Simulation summary

At the r²SCAN + SOC level, free holes in Ag5VO4F2 [No. 38] (remark: The undoped crystal's own electrons and holes change the coefficient by 10 μV/K or more up to 10¹⁹ per cm³ at 900 K, and the second set's often at heavier doping and lower temperature too. Those values hang on the gap, and on giving electrons and holes the same relaxation time. r2SCAN usually makes a gap too narrow. HSE06 gives these bands a gap of 1.97 eV) shows a thermoelectric power at 300 K and a carrier density of 1e+18 cm⁻³ of 685 uV/K, a thermoelectric power at 300 K and a carrier density of 1e+19 cm⁻³ of 486 uV/K, a thermoelectric power at 300 K and a carrier density of 1e+20 cm⁻³ of 288 uV/K and a thermoelectric power at 300 K and a carrier density of 1e+21 cm⁻³ of 96 uV/K. According to r²SCAN, CaAg3Al2 [Cmmm] has a density of states at the Fermi energy of 0.32 per eV per atom. According to r²SCAN, strontium nickel copper germanide (Sr2NiCuGe4) [No. 38] has a real part of the relative permittivity at 633 nm of 0.80 and an ε″(633 nm) of 12. At the r²SCAN level, intermetallic Ca2AgZn2 [No. 15] shows a nearest-neighbour spacing d(Zn–Zn) of 2.63 Å, a shortest Ag–Zn distance of 2.67 Å and a shortest Ca–Zn distance of 3.11 Å. At the r²SCAN level, intermetallic Mn3ZnGa2 [No. 123] shows a V_zz(Zn) of -2.56 ×10²¹ V/m², an EFG asymmetry parameter η at the Zn site of 0.00, a magnitude of the Zn quadrupole coupling constant of 7.57 MHz, a max. NQR freq. (Zn) of 2.27 MHz, a V_zz(Ga) of -2.93 ×10²¹ V/m² and an EFG asymmetry parameter η at the Ga site of 0.00. According to r²SCAN, intermetallic Sr8MgPd2 [No. 12] has a magnitude of the Pd quadrupole coupling constant of 39.0 MHz and a max. NQR freq. (Pd) of 11.6 MHz. According to r²SCAN, intermetallic Ti4FeNi [No. 216] has a plasma energy ħω_p of 1.25 eV, an rms electron group velocity at E_F of 1.33 ×10⁵ m/s, a product of resistivity and mean free path of 45.2 ×10⁻¹⁶ Ω m² and a spin polarisation of the current of -18 %. According to r²SCAN, A15 V3Ga [No. 223] (spins alternating (111) planes) has a mean density of states in a window of roughly ±0.2 eV centred on E_F of 1.149 states/eV per atom.